DFT results

[WC] cubic CoGe (Pm-3m): volume of the unit cell = 24.21 Å³, number of atoms in the cell = 2
[GGA-PBE] GaAlAs2 (P3m1): volume of the unit cell = 95.86 Å³, number of atoms in the cell = 4
[r2SCAN meta-GGA] tetragonal Rb2TaSBr5 (I4mm): volume of the unit cell (18 atoms) = 589.0 Å³
[GGA-PBEsol] rock-salt YN (Fm-3m): volume of the unit cell = 114.6 Å³, number of formula units Z = 4, volume per atom = 14.32 Å³
[r2SCAN meta-GGA] RbBrF2 (R-3m): volume of the unit cell (hexagonal axes, Z = 3) = 324.1 Å³
[r²SCAN0] scheelite CaWO4: volume of the unit cell (24 atoms) = 307.7 Å³, volume per atom = 12.82 Å³
[PET-OMAD-S+D3(BJ) (machine-learned potential)] corundum-type In2O3: volume of the unit cell (hexagonal axes) = 377.2 Å³, number of formula units Z = 6
[r2SCAN meta-GGA] orthorhombic MgHfO3 (Cmcm): volume of the unit cell (Z = 8) = 470.0 Å³, volume per atom = 11.75 Å³
[GGA-PBEsol] hexagonal Mo2ZnN (P63/mmc): volume of the unit cell (Z = 2) = 99.60 Å³, volume per atom = 12.45 Å³
[MACE-MPA-0 (machine-learned potential)] PdPb2Zn (Pmm2): volume of the unit cell (4 atoms) = 96.39 Å³
[rVV10] orthorhombic C3H5N3O8 (Cmc21): volume of the unit cell = 761.7 Å³, number of atoms in the cell = 76
[N12] tetragonal SnSiO4 (I-4): volume of the unit cell = 224.6 Å³, number of formula units Z = 2
[HISS] monoclinic FePt2Mn (C2/m) (remark: doubtful: the cell isn't fully relaxed): volume of the unit cell (8 atoms) = 119.9 Å³
[PET-OMat-S (machine-learned potential)] cubic ZrMnCoPb (F-43m) (remark: not the ground state): volume of the unit cell (16 atoms) = 257.7 Å³
[r2SCAN meta-GGA] rhombohedral MnTi3N4 (R-3m): volume of the unit cell (hexagonal axes, Z = 3) = 233.3 Å³
[r2SCAN meta-GGA] monoclinic BeGa2O4 (P21/m): volume of the unit cell (14 atoms) = 157.2 Å³
[GGA-PBE] PbB2S4 (Cc): volume of the unit cell = 597.0 Å³, number of atoms in the cell = 28
[PBE+D3(BJ)] trigonal Ga2SeS (P3m1): volume of the unit cell (16 atoms) = 370.8 Å³
[r2SCAN meta-GGA] monoclinic LiBaVO4 (C2/m): volume of the unit cell = 397.6 Å³, number of formula units Z = 4
[HSE06 hybrid DFT] cubic SrCa3Po4 (Pm-3m): volume of the unit cell = 290.8 Å³, number of formula units Z = 1
[PET-OMAD-S+D3(BJ) (machine-learned potential)] monoclinic MoSeTe (Cm): volume of the unit cell = 499.3 Å³, number of atoms in the cell = 24
[r2SCAN meta-GGA] wurtzite SiGe: volume of the unit cell (4 atoms) = 85.20 Å³, volume per atom = 21.30 Å³
[SCAN0] BeCdGeS4 (I-4): volume of the unit cell (14 atoms) = 289.3 Å³, volume per atom = 20.66 Å³
[BLYP] hexagonal SrIn2As2 (P63/mmc): volume of the unit cell (Z = 2) = 312.2 Å³, volume per atom = 31.22 Å³
[r²SCAN+rVV10] C18H20Cl6N2O2Pt (P-1): volume of the unit cell = 544.4 Å³, number of atoms in the cell = 49, volume per atom = 11.11 Å³
[DFT-LDA] KTe (P63/mmc): volume of the unit cell = 300.5 Å³, number of atoms in the cell = 8, volume per atom = 37.56 Å³
[GGA-PBEsol] tetragonal PbGeO4 (I41md): volume of the unit cell (Z = 4) = 282.7 Å³
[HISS+SOC] orthorhombic LaYCu2In6 (Amm2): volume of the unit cell (Z = 2) = 463.4 Å³, volume per atom = 23.17 Å³
[vdW-DF2] orthorhombic Ta2Pd2GeSi (Pmc21): volume of the unit cell = 202.6 Å³, number of formula units Z = 2
[r2SCAN meta-GGA] orthorhombic PbAl2O4 (Amm2): volume of the unit cell = 378.0 Å³, number of formula units Z = 4, volume per atom = 13.50 Å³
[r²SCAN+rVV10] Cd4SiSe6 (Cc): volume of the unit cell = 1145 Å³, number of formula units Z = 4
[GGA-PBEsol] hexagonal TiMo3N4 (P-6m2): volume of the unit cell = 77.82 Å³, number of atoms in the cell = 8